| Crystal | Symmetry | System | Theory | Remark | E$_{vac}$ − E$_{F}$ [eV] | observed |
|---|---|---|---|---|---|---|
| Y3Cu2Al7 | R-3m | (0001) surface | r²SCAN | - | 3.14 | - |
| cubic VC (100) | - | - | r²SCAN | - | 4.28 | VC (Fm-3m): work function 3.85 eV (298 K) |
| ZrNiP$_{2}$ (100) | P4/nmm, no. 129 | terminated by ZrNiP$_{2}$ over ZrNiP$_{2}$ | r²SCAN | - | 4.63 | - |
| CdIn$_{2}$Sn (101) | P4/mmm, no. 123 | - | r²SCAN | - | 3.89 | - |
| Rh$_{2}$H$_{3}$ (10$\bar{1}$0) | R$\bar{3}$c, no. 167 | - | r²SCAN | - | 5.00 | - |
| Hf$_{8}$Sn (100) | I4/mmm, no. 139 | 9.5 Å film | r²SCAN | - | 3.54 | - |
| Fe$_{3}$Pd$_{2}$Pt (001) | Cmmm, no. 65 | terminated by 3 Fe over Pd$_{2}$Pt | r²SCAN | - | 4.21 | - |
| Y$_{3}$Pd$_{4}$ (10$\bar{1}$0) | R$\bar{3}$, no. 148 | - | r²SCAN | - | 3.25 | - |
| Sb$_{4}$Se$_{3}$Te$_{3}$ | - | Ge$_\text{Sb}$ (site 2 of 4) in a sheet, 1 in 8 | r²SCAN | doubtful | 5.34 | - |
| Ti$_{4}$NiC$_{2}$ (001) | Cmcm, no. 63 | terminated by Ti over C | r²SCAN | - | 3.19 | - |
| In$_{2}$Te (001) | C2/m, no. 12 | 12.6 Å film | optB88-vdW | doubtful | 4.41 | - |
| YIrCu (001) | Imma, no. 74 | - | r2SCAN+rVV10 | - | 3.55 | - |
| Ba$_{2}$Al$_{7}$Si (100) | P$\bar{4}$m2, no. 115 | terminated by BaAl$_{4}$ over BaAl$_{3}$Si | r²SCAN | - | 3.44 | - |
| Sr$_{2}$Ag$_{6}$Sn | - | (10$\bar{1}$0) slab, about 10 Å thick (on the ordered crystal's own axes) | GGA-PBEsol | - | 2.93 | - |
| FeCoB (131) | Fmmm, no. 69 | - | GGA-PBEsol | - | 5.09 | - |
| NaAg$_{2}$ (100) | Fd$\bar{3}$m, no. 227 | terminated by 2 Ag over Na | r²SCAN | - | 3.83 | - |